r²SCAN+rVV10 predicts that tetragonal Zn2SeCl2 (I-4m2) has a cell volume of 233.4 Å³ and a number of atoms in the cell of 10.

DFT-PBEsol gives trigonal Ir2Co3Ag (P3m1) a unit cell volume of 77.66 Å³ and a number of atoms in the cell of 6.